First-principles data

r2SCAN+U run on Ba3Mn2O8 in R-3m finished: strongest infrared line = 763 cm⁻¹, strength of the strongest infrared line = 3769 km/mol per formula unit, strength per volume of all the infrared lines = 41.47 km/mol per Å³, share of the strongest infrared line in the strength of all = 45 %, highest vibration at Γ, without the longitudinal shift = 839 cm⁻¹